MACE-MPA-0 (machine-learned potential) run on Ge₂Sc₂Te₅ in Cm finished: volume of the unit cell = 535.8 Å³, number of atoms in the cell = 18, volume per atom = 29.77 Å³
PBEsol run on CaMgSi in P-6m2 finished: volume of the unit cell (3 atoms) = 68.41 Å³
r2SCAN run on In₃ScTl₄S₈ in Cc finished: volume of the unit cell (64 atoms) = 1815 Å³, volume per atom = 28.36 Å³
PBE run on rock-salt tin monophosphide finished: volume of the unit cell = 174.9 Å³, number of formula units Z = 4, volume per atom = 21.86 Å³
MACE-MPA-0 (machine-learned potential) run on InY₃Bi₄O₁₂ in P1 finished: volume of the unit cell = 312.0 Å³, number of atoms in the cell = 20
optB88-vdW run on SiSe₂ (silicon(IV) selenide) in P6₃mc finished: volume of the unit cell (6 atoms) = 133.4 Å³
PBE+U run on Nb₂NiMn₂O₈ in C2/c finished: volume of the unit cell (52 atoms) = 619.3 Å³
SCAN run on Nb₂Ti₃C₂N₃ in R3m finished: volume of the unit cell (hexagonal axes) = 309.7 Å³, number of formula units Z = 3, volume per atom = 10.32 Å³
r2SCAN run on CaU2O6 in Immm finished: volume of the unit cell (18 atoms) = 231.1 Å³
LDA run on Ir2ZnGa in P4/mmm finished: volume of the unit cell = 53.08 Å³, number of atoms in the cell = 4, volume per atom = 13.27 Å³
HSE06 run on pyrochlore-type indium pyrosilicate finished: volume of the unit cell (88 atoms) = 835.0 Å³
HSE06 run on Hf2FeCu in P4/mmm finished: volume of the unit cell (Z = 1) = 64.79 Å³
r2SCAN run on Ti₃MgN₄ in I4/mmm finished: volume of the unit cell = 151.8 Å³, number of formula units Z = 2
LDA run on In₂AsSb in P4̄m2 finished: volume of the unit cell = 122.5 Å³, number of formula units Z = 1, volume per atom = 30.63 Å³
r2SCAN run on NaCl-type potassium hydride finished: volume of the unit cell = 181.1 Å³, number of atoms in the cell = 8
r2SCAN run on Zr₂Y₃N₄ in P3̄m1 finished: volume of the unit cell = 136.9 Å³, number of formula units Z = 1, volume per atom = 15.21 Å³